KNpF4 [Cmmm]
functional: HSE06
computed smallest valence-to-conduction band separation at the same k-point: 3.52 eV

Sr3Pt8Bi [R3m]
functional: r2SCAN
absorption cross section per unit volume of a small sphere in water from 400 to 700 nm: 15 μm²/μm³
absorption cross section per unit volume of a small sphere in water from 700 to 1350 nm: 5.8 μm²/μm³

NbZn3Al3 [R-3m]
functional: r2SCAN
main component V_zz of the EFG tensor at Nb: -1.18 ×10²¹ V/m²
asymmetry parameter η of the Nb EFG tensor: 0.00
unsigned quadrupole coupling constant (QCC) of Nb: 9.12 MHz
maximum niobium nuclear quadrupole resonance (NQR) frequency: 1.52 MHz
main component V_zz of the EFG tensor at Zn: -8.63 ×10²¹ V/m²
asymmetry parameter η of the Zn EFG tensor: 0.56

IrPtZnGa [F-43m]
functional: r2SCAN
avg. Bader vol. (Ir): 18.3 Å³
avg. Bader vol. (Pt): 18.0 Å³
avg. Bader vol. (Zn): 9.6 Å³
avg. Bader vol. (Ga): 10.1 Å³

orthorhombic barium germanate
functional: HSE06
computed bandgap: 5.50 eV

ordered Sc7Hf0.5Zr0.5 [Amm2]
functional: r2SCAN
unsigned quadrupole coupling constant (QCC) of Zr: 20.6 MHz
maximum zirconium nuclear quadrupole resonance (NQR) frequency: 5.76 MHz

CsAgBr2 [Cmcm], CB electrons
functional: r2SCAN + spin-orbit coupling
maximum power factor per unit relaxation time (PF/τ) at 300 K: 2.4 ×10¹⁰ W/(m K² s)
maximum power factor per unit relaxation time (PF/τ) at 600 K: 6.4 ×10¹⁰ W/(m K² s)
maximum power factor per unit relaxation time (PF/τ) at 900 K: 11 ×10¹⁰ W/(m K² s)

scandium tellurate (Sc2TeO6) [P42/mnm], substitutional Mn on the Sc site
functional: r2SCAN with HSE06 band edges
E_ZPL (electron capture, initial charge +1): 2.47 eV
Franck-Condon shift d_FC for capture of an electron by a center of charge +1: 0.96 eV
mean phonon energy of the q → q − 1 electron-capture transition with q = +1: 70 meV
lower bound on the electron–phonon coupling strength (Huang–Rhys S) for electron capture at defect charge +1: 13.6
classical NMP barrier (e⁻ capture, initial charge state +1): 0.59 eV
vertical emission energy for radiative electron capture by the +1 state: 1.51 eV

non-crystalline Hf15.2La13.7Sc8.1O63
functional: r2SCAN+rVV10
remark: a learned potential made the glass
density: 7.06 g/cm^3

ScPt2Zn2Ga2 (0001) [R-3m], 13.8 Å film
functional: r2SCAN
E_vac − E_F: 4.03 eV

Hf3TiS5Se3 [Cm], free-standing 2D crystal, 1 layer
functional: PET-MAD-S 1.6+D3(BJ) (machine-learned potential)
remark: doubtful
energy of cleavage: 0.37 J m⁻²

F-43m TiPtGe(110) on I4/mmm La2O2Te(103)
functional: r2SCAN+rVV10 with HSE06 band edges
valence band step from the substrate to the film: 1.24 eV
conduction band step from the substrate to the film: 0.13 eV

non-crystalline SiN1.151 (2.68 g/cc)
functional: r2SCAN+rVV10
remark: a learned potential made the glass
mean Born effective charge of nitrogen: -2.58 e
mean Born effective charge of silicon: 2.96 e

NbFeP2 [Pnma]
functional: r2SCAN
Curie temperature: 497 K
mean-field ordering temperature: 778 K
Θ_CW: 778 K
magnon band width: 358 meV

La4FeZn [C2/c]
functional: r2SCAN
magnetization M: 0.14 μB per atom

WO3 [P-421m], (001) surface, on: cation
functional: r2SCAN
energy of adsorption of H2O at a metal or metalloid ion site: -0.92 eV
energy of adsorption of NH3 at a metal or metalloid ion site: -1.27 eV
relative energy of adsorption ΔE_ad(H2O) − ΔE_ad(NH3) at a surface metal or metalloid ion: 0.35 eV